Computed values

We ran r2SCAN on In₂Ba₆N (space group Fm3̄m, cubic) and found that its mean Bader charge (Ba) is 1.02 e, its mean Bader charge (In) is -1.98 e and its mean Bader charge (N) is -1.84 e. When the (100) face of PtCaSi₃ (space group I4mm, tetragonal) (PtCaSi3 termination above PtCaSi3) is calculated with r2SCAN, the work function is 4.13 eV. We ran SevenNet-l3i5 (machine-learned potential) on Y₅O (space group R3̄m, rhombohedral) (remark: without LO-TO splitting) and found that its top optical phonon is 192 cm⁻¹. When the (101) face of Co₂Rh (space group P4/nmm, tetragonal) (10.0-Å-thick slab) is calculated with HSE06, the density of states within about 0.2 eV of the Fermi level is 0.368 states/eV per atom, the spin polarisation near the Fermi level is -34.87 % and the largest spin moment on one atom is 2.347 μB. We ran r2SCAN on AlY₄SbS₉ (space group Aea2, orthorhombic) and found that its mean Bader charge (Y) is 2.05 e, its mean Bader charge (Al) is 2.35 e, its mean Bader charge (Sb) is 1.24 e and its mean Bader charge (S) is -1.31 e. When Ge₃₄Sb₁₂Se₅₄ glass is calculated with r2SCAN (remark: a learned potential made the glass), the static dielectric constant is 15.9. We ran HSE06 + spin-orbit coupling on the Si₀.₈₇₅Ge₀.₁₂₅/Si₀.₉₆₈₇₅Sn₀.₀₃₁₂₅ heterojunction grown on Si(001) and found that its electron barrier from the first layer into the second is -0.044 eV, its hole barrier from the first layer into the second is -0.007 eV, its theoretical first layer's gap is 1.022 eV and its theoretical second layer's gap is 0.971 eV. We ran HSE06 on O on N's site next to interstitial H in Si2N2O (space group Cmc21) (remark: the host may rearrange around O_N–H_i(-2); shallow levels aren't counted) and found that its lowest stable charge is -2 e. When SnMgN₂ (space group I4̄2d, tetragonal) is calculated with PBEsol (remark: without LO-TO splitting), the top optical phonon is 640 cm⁻¹. We ran r2SCAN on V3Sn (space group Pm-3n) and found that its energy of formation is -0.15 eV per atom. When it is measured, the formation enthalpy is -66.9 kJ/mol (cubic, 298 K). When AlBaLiP₂ (space group C2/m, monoclinic) is calculated with r²SCAN shifted to the HSE06 gap, the refractive index at 589 nm (at 11° from a) is 3.06, the refractive index at 589 nm (along b) is 3.13 and the refractive index at 589 nm (at 43° from c) is 3.29. We ran r²SCAN+U on CrMnLaSr₃O₈ (space group Amm2, orthorhombic) (600 K) and found that its frequency below which heat is carried (50%) is 65 cm-1 and its frequency below which heat is carried (90%) is 319 cm-1. When topaz-type Al₂GeO₄F₂ is calculated with r2SCAN, the hole mass (along c) is 1.3 m_e, the hole mass (along b) is 4.1 m_e and the hole mass (along a) is 5.4 m_e. When GaGeTe (space group C2/m, monoclinic) (uniaxially strained by +0.75% along [100]) is calculated with rVV10 (remark: doubtful: it relaxed to a cell whose proportions differ from the given one's by over 8%), the theoretical band gap is 0.00 eV. We ran r2SCAN on PrPt4In (space group F-43m) and found that its field gradient Vzz (Pr) is 0.00 ×10²¹ V/m² and its field gradient Vzz (In) is 0.00 ×10²¹ V/m². We ran r2SCAN on Zr4RhAl (space group I422) and found that its reflectance (450 nm) is 55 %, its reflectance (550 nm) is 54 %, its reflectance (633 nm) is 59 % and its reflectance (650 nm) is 60 %.